Computed values

Within r²SCAN, Ca2Ni2Zn15 in R-3m is found to have a hyperbolic spectral bandwidth Δ(ħω) of 0.00 eV and a mean ε2 over 800–2500 nm (interband only, no Drude term) of 64.

Within r²SCAN, MgAg₅Ga₆ in C2/m is found to have a hyperbolic spectral bandwidth Δ(ħω) of 0.00 eV and a mean ε2 over 800–2500 nm (interband only, no Drude term) of 45.

Within r²SCAN, CaZr4Ir5 in P4/mmm is found to have a hyperbolic spectral bandwidth Δ(ħω) of 0.00 eV and a mean ε2 over 800–2500 nm (interband only, no Drude term) of 38.

Na₃Ba(O₂)₄ in I4/mmm was studied in r²SCAN, where its hyperbolic spectral bandwidth Δ(ħω) equals 0.62 eV and its mean ε2 over 800–2500 nm (interband only, no Drude term) equals 3.2.

Cs₇O in P6̄m2 was studied in r²SCAN, where its hyperbolic spectral bandwidth Δ(ħω) equals 0.00 eV and its mean ε2 over 800–2500 nm (interband only, no Drude term) equals 2.2.

Within r²SCAN, YIrGa₃ in P2₁/m is found to have a hyperbolic spectral bandwidth Δ(ħω) of 0.00 eV and a mean ε2 over 800–2500 nm (interband only, no Drude term) of 34.

Mg₂Hf₄CN in P3̄m1 was studied in r²SCAN, where its hyperbolic spectral bandwidth Δ(ħω) equals 0.00 eV and its mean ε2 over 800–2500 nm (interband only, no Drude term) equals 21.

Within r²SCAN, Zr₂MoAl₃ in R3̄m is found to have a hyperbolic spectral bandwidth Δ(ħω) of 0.00 eV and a mean ε2 over 800–2500 nm (interband only, no Drude term) of 41.

Sr2Ni3AgSb4 in P-4m2 was studied in r²SCAN, where its hyperbolic spectral bandwidth Δ(ħω) equals 0.00 eV and its mean ε2 over 800–2500 nm (interband only, no Drude term) equals 29.

ScZr₈ in I4/mmm was studied in r²SCAN, where its hyperbolic spectral bandwidth Δ(ħω) equals 0.00 eV and its mean ε2 over 800–2500 nm (interband only, no Drude term) equals 35.

Within r²SCAN, Y₃Pt₂Zn in P4/mmm is found to have a hyperbolic spectral bandwidth Δ(ħω) of 0.00 eV and a mean ε2 over 800–2500 nm (interband only, no Drude term) of 35.

HfPtCu in Cmcm was studied in r²SCAN, where its hyperbolic spectral bandwidth Δ(ħω) equals 0.00 eV and its mean ε2 over 800–2500 nm (interband only, no Drude term) equals 30.

Cu₂AgZn₃ in P4/mmm was studied in r²SCAN, where its hyperbolic spectral bandwidth Δ(ħω) equals 0.00 eV and its mean ε2 over 800–2500 nm (interband only, no Drude term) equals 12.

Within r²SCAN, Zr₉TiIn₂ in P4/mmm is found to have a hyperbolic spectral bandwidth Δ(ħω) of 0.00 eV and a mean ε2 over 800–2500 nm (interband only, no Drude term) of 55.

Within r2SCAN+rVV10, BaSrPtSi in R3m is found to have a hyperbolic spectral bandwidth Δ(ħω) of 0.00 eV and a mean ε2 over 800–2500 nm (interband only, no Drude term) of 27.

AgAl₂ in Pmmn was studied in r²SCAN, where its hyperbolic spectral bandwidth Δ(ħω) equals 0.00 eV and its mean ε2 over 800–2500 nm (interband only, no Drude term) equals 63.

Mg₃Ir in Pnma was studied in r²SCAN, where its hyperbolic spectral bandwidth Δ(ħω) equals 0.00 eV and its mean ε2 over 800–2500 nm (interband only, no Drude term) equals 31.

LaAuIn₂ in I4/mmm was studied in r²SCAN, where its hyperbolic spectral bandwidth Δ(ħω) equals 0.00 eV and its mean ε2 over 800–2500 nm (interband only, no Drude term) equals 60.

Within r²SCAN, HfNb₃V₈ in P3m1 is found to have a hyperbolic spectral bandwidth Δ(ħω) of 0.00 eV and a mean ε2 over 800–2500 nm (interband only, no Drude term) of 54.

Ca₂LaPd₂ in P2₁/m was studied in r²SCAN, where its hyperbolic spectral bandwidth Δ(ħω) equals 0.00 eV and its mean ε2 over 800–2500 nm (interband only, no Drude term) equals 32.

Within r²SCAN, Ca₂Ni₃PtSb₄ in P4̄m2 is found to have a hyperbolic spectral bandwidth Δ(ħω) of 0.00 eV and a mean ε2 over 800–2500 nm (interband only, no Drude term) of 32.

Within r²SCAN, AgCu₃Se₃ in R3̄ is found to have a hyperbolic spectral bandwidth Δ(ħω) of 0.00 eV and a mean ε2 over 800–2500 nm (interband only, no Drude term) of 14.

Within r²SCAN, Pd₆CuIn₅ in Immm is found to have a hyperbolic spectral bandwidth Δ(ħω) of 0.00 eV and a mean ε2 over 800–2500 nm (interband only, no Drude term) of 12.

Hf₃Zr₂In in Cmmm was studied in r²SCAN, where its hyperbolic spectral bandwidth Δ(ħω) equals 0.00 eV and its mean ε2 over 800–2500 nm (interband only, no Drude term) equals 45.